First-principles data

- Hg4Se3S (space group R3m): DFT (r2SCAN) bulk modulus 52 GPa
- V5As4 (space group I4/m): DFT (r2SCAN) bulk modulus 92 GPa
- FeNbF6 (space group P-1): r2SCAN+U bulk modulus 16 GPa
- Sc₃Al₂B₂ (space group Cmmm): DFT (r2SCAN) bulk modulus 110 GPa
- RbSc(SeO₃)₂ (space group P6₃mc): DFT (r2SCAN) bulk modulus 39 GPa
- Sr₂Hf₇O₁₆ (space group R-3): DFT (r2SCAN) bulk modulus 197 GPa
- ordered Cs₂Mg₀.₅Cd₀.₅Pb (space group C2/m): DFT (r2SCAN) bulk modulus 11 GPa
- Nb₄Be₂C₅ (space group P-3m1): DFT (r2SCAN) bulk modulus 285 GPa